Formula; Symmetry; Theory; Calculated energy gap [eV]
RbAs2Se4; P-1; HSE06; 1.8